Simulation summary

Within r²SCAN+rVV10, Tl3TaSeS3 (space group R3m, No. 160) is found to have a gap slope with pressure of -109 meV/GPa, a calculated gap slope with log volume of 2.96 eV, a calculated least direct gap slope with log volume of 2.96 eV and a hydrostatic bulk modulus of 27.1 GPa. amorphous Ge18Sn10Se72 was studied in r²SCAN with HSE06's shift (remark: a learned potential made the glass; this method failed a lab check: Tauc gap, between like materials), where its calculated Tauc gap equals 1.486 eV. Cd2SnGeAs4 (space group C2, No. 5) was studied in HSE, where its calculated band gap equals 0.35 eV. C6H17GeN3S3 (space group P-1, No. 2) was studied in r²SCAN+rVV10, where its energy above hull equals 87 meV/atom, its cohesive energy equals 4.01 eV/atom and its density equals 1.74 g/cm³. Within r²SCAN+rVV10 with HSE06 band edges, W5Si3 (110) on top of hexagonal CuI (11-20) (remark: this method failed a lab check: a barrier's change between two metals on one substrate) is found to have an electron barrier of 1.16 eV and a hole barrier of 1.43 eV. Within r²SCAN, chromium antimonate (space group I41md, No. 109) is found to have a density of 6.08 g/cm³, an energy above competing phases of -110 meV/atom and a cohesive energy of 4.83 eV/atom. Within r²SCAN+rVV10, Bi3Te4 (space group R-3m) is found to have a calculated band gap with spin-orbit coupling of 0.00 eV. Experimentally, CdSe (P63mc) has a band gap of 1.7 eV (300 K). Within r²SCAN+SOC, wurtzite cadmium selenide (space group P63mc, No. 186) is found to have a r2SCAN gap with the coupling of 1.03 eV. Within HSE06+SOC, n-type carriers in tantalum dioxide (space group I41/a, No. 88) is found to have a highest power factor over relaxation time (300 K) of 10 ×10¹⁰ W/(m K² s), a highest power factor over relaxation time (600 K) of 32 ×10¹⁰ W/(m K² s) and a highest power factor over relaxation time (900 K) of 57 ×10¹⁰ W/(m K² s). Within HSE, BaLa2MgS5 (space group I4/mcm, No. 140) (+1% uniaxial strain along [110]) is found to have a calculated smallest direct gap of 2.323 eV. Within r²SCAN+D3(BJ), HfZr2S3Se3 (space group R3, No. 146) (-0.5% uniaxial strain along [11-20]) is found to have a hole mass (harmonic mean over directions) of 0.339 m_e, an energy relative to the unstrained cell of 0.258 meV/atom and a uniaxial stress, positive in tension of -0.627 GPa. Within r²SCAN+rVV10, SrLa2PuAs4 (space group P2/m, No. 10) is found to have a states at Fermi level with spin-orbit coupling of 0.27 per eV per atom. Within r²SCAN, Ta2Nb10Sn3As (space group Pmmm, No. 47) (remark: metallic, and in good metals electrons carry most of the heat) is found to have a bulk over shear modulus of 3.23, a longitudinal sound speed of 5.05 km/s, a transverse sound speed of 2.36 km/s, a mean sound speed of 2.66 km/s, a Debye temperature of 301 K and a minimum lattice thermal conductivity of 0.79 W/(m K). Within r²SCAN+SOC, p-type carriers in HgGaSbTe (space group R3m, No. 160) (remark: The undoped crystal's own electrons and holes change the coefficient by 10 μV/K or more up to 10¹⁸ per cm³ at 300 K, up to 10¹⁹ at 600 K and up to 10²⁰ at 900 K, and the second set's often at heavier doping and lower temperature too. Those values, of which some even have their sign reversed, hang on the gap, and on giving electrons and holes the same relaxation time. r2SCAN can close a real gap. HSE06 gives these bands a gap of 0.01 eV) is found to have a Seebeck coefficient at 900 K (doping 1e+18 per cm³) of -92 μV/K, a Seebeck coefficient at 900 K (doping 1e+19 per cm³) of -16 μV/K and a Seebeck coefficient at 900 K (doping 1e+20 per cm³) of 162 μV/K. Within r²SCAN+rVV10, MgAl2O4 (110) deposited on Mo (110) (remark: an idealized interface; this method failed its lab check) is found to have an inverse interface capacitance with frozen ions of -1.1 m²/F and an added equivalent oxide thickness with frozen ions of -0.4 Å. Within r²SCAN+rVV10, a (2-1-11)-oriented surface of Cs6HgO2 (space group P-31m, No. 162) is found to have a surface energy of 0.13 J/m2. Within r²SCAN+rVV10, BaF2 (110) deposited on zinc-blende BN (110) is found to have a work of separation of 0.827 J/m², a shortest distance across of 1.48 Å and an interface dipole of -2.60 eV. Y2PdCu3 (space group Pmm2, No. 25) was studied in r²SCAN, where its states at the Fermi level equals 0.59 per eV per atom. Within r²SCAN+rVV10, CrNbTe4 (space group P2/m, No. 10) is found to have a mean Bader charge (Cr) of 0.97 e, a mean Bader charge (Nb) of 1.33 e and a mean Bader charge (Te) of -0.57 e. Within r²SCAN, Sc8MgHf2 (space group C2/m, No. 12) is found to have a states at Fermi level with spin-orbit coupling of 1.04 per eV per atom and a cohesive energy with spin-orbit coupling of 4.11 eV/atom. TiNiB2 (space group Cmcm) was studied in r²SCAN, where its magnetic moment equals 0.00 μB/atom. Within r²SCAN+rVV10, a (010)-oriented surface of Ba3Sb4 (space group Fdd2, No. 43) is found to have a surface energy of 0.51 J/m2. Within r²SCAN+rVV10 shifted to the HSE06 gap, TlYI4 (space group C2/m) is found to have a refractive index at 589 nm (perpendicular to the bc plane) of 2.20, a refractive index at 589 nm (along b) of 2.24 and a refractive index at 589 nm (along c) of 2.37. A (001)-oriented surface of MgHgCd2S4 (space group I-42m, No. 121) (outermost layer half a plane of Cd, subsurface 2 S) was studied in r²SCAN+rVV10, where its surface energy equals 0.75 J/m2.